Computed values

Task: estimate the r2SCAN result for InTi3Hf2 (Pmc21, No. 26).
Answer: DOS at the Fermi level (SOC included) 0.86 per eV per atom

Q: What does r2SCAN give for ScIr3B3 (P63/m)?
A: The DOS at the Fermi level (SOC included) is 0.37 per eV per atom and the cohesion energy calculated with SO coupling is 6.53 eV/atom.